Calculated properties

| formula | symmetry | functional | wire-grid extinction ratio at 248 nm [dB] | wire-grid transmittance at 248 nm [%] |
|---|---|---|---|---|
| PbBi₄Ta₂O₁₁Te | #46 | Meep, on r2SCAN with the gap of HSE06 | 43.8 | 42 |